Calculated properties

compound	symmetry	method	result
Fe1 Pd5	P-62m	r2SCAN	ρ × λ (worst axis) 14.8 ×10⁻¹⁶ Ω m²; transport spin polarisation 54 %
Mg2Ir12P7	P-6	r2SCAN	ρ × λ (worst axis) 48.9 ×10⁻¹⁶ Ω m²
Ga7 In6	R-3m	r2SCAN	ρ × λ (worst axis) 9.43 ×10⁻¹⁶ Ω m²
In1 La1 Ru1	Pnma	r2SCAN	ρ × λ (worst axis) 36.8 ×10⁻¹⁶ Ω m²
Al2 Au1 Co1	P4/mmm	r2SCAN	ρ × λ (worst axis) 35.2 ×10⁻¹⁶ Ω m²
C1 Cu1 Nb3	Cmcm	r2SCAN	ρ × λ (worst axis) 27.0 ×10⁻¹⁶ Ω m²
Ca2 Cu5 Si3	Ibam	r2SCAN	ρ × λ (worst axis) 24.2 ×10⁻¹⁶ Ω m²
Ag5 Ba5 Zn2	C2/m	r2SCAN	ρ × λ (worst axis) 29.4 ×10⁻¹⁶ Ω m²
Bi1 La2 Mg1	P4/mmm	r²SCAN+rVV10	ρ × λ (worst axis) 79.4 ×10⁻¹⁶ Ω m²
Au1 Cu1 Ni1 Zn1	Pmmm	r2SCAN	ρ × λ (worst axis) 21.7 ×10⁻¹⁶ Ω m²
Co1 Dy2 Si2	C2/m	r2SCAN	ρ × λ (worst axis) 102 ×10⁻¹⁶ Ω m²
Ca3 In1 Ni3	Cmcm	r2SCAN	ρ × λ (worst axis) 29.1 ×10⁻¹⁶ Ω m²
Au2 Cu2 Ge1	C2/m	r2SCAN	ρ × λ (worst axis) 16.7 ×10⁻¹⁶ Ω m²
Ba3 Ga1 In3	C2/m	r2SCAN	ρ × λ (worst axis) 167 ×10⁻¹⁶ Ω m²